First-principles data

| formula | space group | case | theory | remark | result |
|---|---|---|---|---|---|
| monoclinic lutetium copper oxide LuCu2O4 | C2/c | T = 300 K | r²SCAN | - | frequency below which heat is carried in 100 nm grains (50%) 78 cm-1; frequency below which heat is carried in 100 nm grains (90%) 248 cm-1 |
| rhombohedral K-Ag-Bi compound K3Ag3Bi2 | R-3m | - | r2SCAN+rVV10 shifted to the HSE06 gap | - | computed onset above band gap 0.03 eV; onset of direct absorption at 10 per μm 2.01 eV; direct absorption at 589 nm 18 per μm; efficiency of an ideal solar cell 0.5 μm thick by direct absorption 31.0 % |
| rhombohedral La-Ni-Rh-Zn compound LaNiRhZn | R3m | - | r²SCAN | - | width of hyperbolic range 0.00 eV; mean interband ε2 from 800 to 2500 nm 29 |
| beta-Mn-type Ag2Pd3S | - | (1 1 1)-oriented surface, Pd3S termination above Ag | r²SCAN | - | work function 4.4 eV |
| tetragonal InCuSiS4 | I-4 | T = 300 K | r²SCAN | - | lattice thermal conductivity 7.8 W/(m K); isotopically pure lattice thermal conductivity 7.9 W/(m K); lattice thermal conductivity in 100 nm grains 3.3 W/(m K); lattice thermal diffusivity 4.7 mm²/s; isochoric heat capacity 1.66 MJ/(m³ K); heat capacity weighted anharmonic linewidth percent of frequency 2.8 |
| rhombohedral In4P3As | R3m | - | optB88-vdW | doubtful: the gap is so narrow that the bands may be crossed or inverted | computed smallest direct gap 0.096 eV |
| monoclinic NH4PO2N2H4 | P21/c | - | r2SCAN+rVV10 | - | mean electron mass 0.52 m_e |
| triclinic C14H10N6 | P-1 | - | r2SCAN+rVV10 shifted to the HSE06 gap | - | refractive index at 589 nm (at 29° from b) 1.74; refractive index at 589 nm (at 46° from c) 1.93; refractive index at 589 nm (at 34° from a) 2.00 |
| ScCoSn4 | I4/mcm | - | r²SCAN | - | sizes of spin moments (with spin-orbit coupling, Co) 0.52 μB |
| trigonal SnCdSeO6 | P312 | - | r²SCAN | - | static permittivity 12 |
| tetragonal silver copper tantalum telluride Ag2CuTaTe4 | P-42m | - | r2SCAN+rVV10 | without LO-TO splitting | top optical phonon 210 cm-1 |
| orthorhombic Sr-Ca-Pt compound SrCaPt | Pnma | - | r²SCAN | - | elastic constant (C11) 68.7 GPa; elastic constant (C12) 33.0 GPa; elastic constant (C13) 29.4 GPa; elastic constant (C22) 61.7 GPa; elastic constant (C23) 39.7 GPa; elastic constant (C33) 68.5 GPa |
| orthorhombic strontium scandium sulfide SrSc2S4 | Pnma | Mn dopant on a Sc site, Wyckoff position 4c at (0.08, 0.25, 0.9) | r2SCAN with HSE06 band edges | - | emission width at 300 K (electron capture at charge 0) 0.43 eV |
| orthorhombic Fe-Rh-Ir compound Fe3RhIr2 | Cmmm | - | r²SCAN | - | largest spin moment within a sphere 3.39 μB |
| triclinic strontium calcium copper fluoride SrCa2CuF8 | P-1 | neutral interstitial Cu, relative to the pure elements, supercell of 36 atoms | GGA-PBEsol | - | defect formation energy 1.1 eV |
| tetragonal SrLi2GeS4 | I-42m | T = 300 K | r²SCAN | - | lattice thermal conductivity 3.3 W/(m K); isotopically pure lattice thermal conductivity 3.4 W/(m K); lattice thermal conductivity in 100 nm grains 2.5 W/(m K); lattice thermal diffusivity 1.9 mm²/s; isochoric heat capacity 1.74 MJ/(m³ K); heat capacity weighted anharmonic linewidth percent of frequency 2.1 |
| monoclinic lithium cobalt oxide LiCo2O4 | C2/c | - | r2SCAN+U | - | net moment 0.0 μB/atom |
| hexagonal Ba-Au compound Ba7Au3 | P63mc | - | r²SCAN | - | nearest neighbours (Ba–Au) 3.28 Å |
| trigonal hafnium zirconium tin telluride HfZrSnTe6 | P312 | - | rVV10 | - | lowest optical phonon at the zone centre (negative if imaginary) 33.02 cm⁻¹ |
| Yb2Os2O7 | Imma | - | r²SCAN | - | magnetisation 0.18 T; spin polarisation at Fermi level -100 % |
| tetragonal Ba-Sr-Ca-Rh compound Ba2SrCaRh | P4/mmm | - | r²SCAN | - | volume 44 Å³/atom |
| tetragonal barium silver phosphide BaAg2P2 | I4/mmm | - | PET-OMAD-S (machine-learned potential) | - | lowest optical phonon at the zone centre (negative if imaginary) 35.22 cm⁻¹ |
| rhombohedral potassium metaborate | R-3c | - | r²SCAN | - | rms displacement along one axis at 298 K (K) 0.130 Å; rms displacement along one axis at 298 K (B) 0.114 Å; rms displacement along one axis at 298 K (O) 0.132 Å |
| trigonal YCu3O6H6Cl3 | P-3m1 | - | r²SCAN | - | mean electron mass 22.00 m_e |
| hexagonal La-Zn-Sn compound La6ZnSn2 | P-62m | - | r²SCAN | - | field gradient Vzz (Zn) -0.63 ×10²¹ V/m²; field gradient's asymmetry (Zn) 0.00; quadrupole coupling size (Zn) 1.84 MHz; highest NQR line (Zn) 0.553 MHz; field gradient Vzz (Sn) -1.33 ×10²¹ V/m²; field gradient's asymmetry (Sn) 0.00 |
| W4Mo | I4/m | - | r²SCAN | - | energy of formation 0.0 eV/atom |
| rhombohedral calcium mercury gallium chloride CaHgGa2Cl8 | R-3 | - | r2SCAN+rVV10 | - | distance to the next valence band 1.86 eV |
| CoGaAs | R-3m | - | GGA-PBEsol | - | density 7.69 g/cm³; energy above competing phases 104 meV/atom; states at Fermi level 0.48 per eV per atom |
| amorphous Sn50In18Si18Ga14 oxide | - | - | r2SCAN+rVV10 | a learned potential made the glass; this method failed its lab check; its conductivities tend to be low | Allen-Feldman thermal conductivity (600 K) 0.822 W/(m K) |
| CaAgAs | P-62m | (11-21) surface, ending in AgAs over Ca | r²SCAN | - | work function 3.7 eV |
| orthorhombic K2SmMoO8P | Ibca | T = 300 K | r²SCAN | - | frequency below which heat is carried (90%) 841 cm-1 |
| BaRh3Si6 | Cmcm | - | r²SCAN | - | energy of formation -0.5 eV/atom |